DFT results

We ran DFT-r2SCAN on RbLiCmO3 (space group Cmcm) and found that its energy above hull is 0.0 meV/atom, its cohesive energy is 4.82 eV/atom, its states at Fermi level is 0.24 per eV per atom, its unenhanced Sommerfeld coefficient is 0.69 ×10⁻⁴ k_B/K per atom, its density is 6.67 g/cm³ and its net moment is 6 μB per formula unit.

We ran r2SCAN+rVV10 on TlSnAsTe3 (space group P21/m) and found that its energy above hull is 58 meV/atom, its cohesive energy is 2.88 eV/atom, its states at Fermi level is 0.12 per eV per atom, its unenhanced Sommerfeld coefficient is 1.68 mJ/(mol K²), its density is 6.50 g/cm³ and its formation energy with spin-orbit coupling is -0.129 eV/atom.

We ran PBEsol+DMFT on a (0001)-oriented Rh2NiAl4 surface (space group R-3m) (6.7 Å thick film) and found that its electronic heat capacity coefficient γ is 8.526 mJ/(mol K²).

When MgFeScO4 (space group Imma) is calculated with r2SCAN+U, the vibrational entropy (50 K) is 2.8 J/(mol K), the vibrational entropy (100 K) is 17.5 J/(mol K), the vibrational entropy (200 K) is 64.4 J/(mol K), the vibrational entropy (298 K) is 110.6 J/(mol K), the vibrational entropy (600 K) is 214.9 J/(mol K) and the vibrational entropy (1000 K) is 299.6 J/(mol K).

We ran DFT-PBEsol on HgY (space group Pm-3m) and found that its mean linear thermal expansion coefficient at 300 K is 13.19 10⁻⁶/K, its mean Grüneisen parameter at 300 K is 1.728, its heat capacity at constant pressure at 300 K is 51.48 J/(mol K) and its entropy at 298.15 K is 101.28 J/(mol K).

We ran r2SCAN+rVV10 on K2Pu2TiS6 (space group C2/m) and found that its energy above hull is 48 meV/atom, its cohesive energy is 4.77 eV/atom, its states at Fermi level is 0.02 per eV per atom, its unenhanced Sommerfeld coefficient is 0.7 mJ/(mol K²), its density is 4.60 g/cm³ and its formation energy with spin-orbit coupling is -1.799 eV/atom.

When ZrRh3B (space group Pm-3m) is calculated with DFT-r2SCAN, the isochoric heat capacity (50 K) is 35.0 J/(mol K), the isochoric heat capacity (100 K) is 72.5 J/(mol K), the isochoric heat capacity (200 K) is 97.5 J/(mol K), the isochoric heat capacity (298 K) is 108.5 J/(mol K), the isochoric heat capacity (600 K) is 119.5 J/(mol K) and the isochoric heat capacity (1000 K) is 123.0 J/(mol K).

When a (10-11)-oriented Ta12Cr surface (space group R-3m) (4.6 Å thick film) is calculated with PBEsol+DMFT, the electronic heat capacity coefficient γ is 45.12 mJ/(mol K²).

We ran PBEsol+DMFT on Zr2NbVN4 (space group Pmm2) and found that its electronic heat capacity coefficient γ is 15.808 mJ/(mol K²).

We ran DFT-r2SCAN on Zr5NiSb3 (space group P63/mcm) and found that its isochoric heat capacity (50 K) is 68.4 J/(mol K), its isochoric heat capacity (100 K) is 153.9 J/(mol K), its isochoric heat capacity (200 K) is 202.5 J/(mol K), its isochoric heat capacity (298 K) is 214.2 J/(mol K), its isochoric heat capacity (600 K) is 222.3 J/(mol K) and its isochoric heat capacity (1000 K) is 223.2 J/(mol K).

We ran r2SCAN+rVV10 on AgSbBrCl6 (space group C2) and found that its energy above hull is 135 meV/atom, its cohesive energy is 2.35 eV/atom, its states at Fermi level is 0.20 per eV per atom, its unenhanced Sommerfeld coefficient is 4.23 mJ/(mol K²), its density is 3.23 g/cm³ and its formation energy with spin-orbit coupling is -0.648 eV/atom.

We ran PBEsol+DMFT on VSb2 (vanadium diantimonide) (space group I4/mcm) and found that its electronic heat capacity coefficient γ is 10.830 mJ/(mol K²).

When Mg2RhAl (space group P4mm) is calculated with DFT-r2SCAN, the energy above hull is 103 meV/atom, the cohesive energy is 3.59 eV/atom, the states at Fermi level is 0.35 per eV per atom, the unenhanced Sommerfeld coefficient is 3.32 mJ/(mol K²) and the density is 4.32 g/cm³.

We ran DFT-r2SCAN on AgAu3Zn5 (space group P63/mcm) and found that its energy above hull is 10 meV/atom, its cohesive energy is 2.45 eV/atom, its states at Fermi level is 0.18 per eV per atom, its unenhanced Sommerfeld coefficient is 3.87 mJ/(mol K²), its density is 12.09 g/cm³ and its formation energy with spin-orbit coupling is -0.185 eV/atom.

When TaIrGe (space group F-43m) is calculated with DFT-r2SCAN, the lowest optical phonon at the zone centre (negative if imaginary) is 180.9 cm⁻¹, the mean linear thermal expansion coefficient at 300 K is 5.253 10⁻⁶/K, the mean Grüneisen parameter at 300 K is 1.572, the heat capacity at constant pressure at 300 K is 71.07 J/(mol K) and the entropy at 298.15 K is 96.27 J/(mol K).

When a (10-10)-oriented slab of CoPt (~9 Å thick) is calculated with PBEsol+DMFT, the electronic heat capacity coefficient γ is 47.10 mJ/(mol K²).